According to r2SCAN, CoGeSb [P21/c] has a cell volume per atom of 18 Å³ per atom.